Computed values

cubic Ba₄Sb₆O₁₉ [I23], Cl_O, Wyck. 2a, frac. coords. 0 0 0, most defect-favoring growth limit by r2SCAN with HSE06 band edges (remark: further charges may be stable) → formation energy with Fermi level at valence band top (charge +1) -1.92 eV
monoclinic Ag₆W₃O₂₀Te₄ [C2/c], Hᵢ, assuming phase equilibrium with the bulk decomposition products by r2SCAN with HSE06 band edges → formation energy with Fermi level at valence band top (charge +1) -1.17 eV, formation energy with Fermi level at valence band top (charge -1) 4.41 eV
Zn2OS [I-42d], O vacancy, in the growth that favours it most by r2SCAN with HSE06 band edges (remark: further charges may be stable) → formation energy with Fermi level at valence band top (charge +2) -1.61 eV, formation energy with Fermi level at valence band top (charge +1) 0.13 eV, formation energy with Fermi level at valence band top (charge 0) 1.16 eV
monoclinic strontium peroxide (SrO₂) [C2/c], Vac_Sr, assuming phase equilibrium with the bulk decomposition products by r2SCAN with HSE06 band edges (remark: further charges may be stable) → formation energy with Fermi level at valence band top (charge 0) 2.43 eV, formation energy with Fermi level at valence band top (charge -1) 3.66 eV, formation energy with Fermi level at valence band top (charge -2) 5.20 eV
orthorhombic Cu₄Bi₄S₉ [Pnma], Br_S, 4c site at fractional coordinates (0.03, 0.25, 0.88), growth optimized for forming this defect by r2SCAN with HSE06 band edges (remark: further charges may be stable) → formation energy with Fermi level at valence band top (charge +1) -0.26 eV, formation energy with Fermi level at valence band top (charge -1) 2.72 eV
Al7BN8 [Cm], Sb on Al's site, site 4b at 0.34 0.24 0.17, in the growth that favours it most by r2SCAN with HSE06 band edges → formation energy with Fermi level at valence band top (charge -4) 24.29 eV
triclinic CrSr₂N₃ [P1̄], P_N, 2i site at (0.13, 0.35, 0.74), under the growth conditions most favorable for the defect by r2SCAN with HSE06 band edges → formation energy with Fermi level at valence band top (charge 0) 1.47 eV, formation energy with Fermi level at valence band top (charge -1) 2.96 eV
monoclinic lanthanum tantalate, Vac_La, optimal growth conditions for forming the defect by r2SCAN with HSE06 band edges → formation energy with Fermi level at valence band top (charge +2) 1.99 eV, formation energy with Fermi level at valence band top (charge 0) 5.66 eV, formation energy with Fermi level at valence band top (charge -1) 7.13 eV, formation energy with Fermi level at valence band top (charge -2) 8.29 eV, formation energy with Fermi level at valence band top (charge -3) 9.49 eV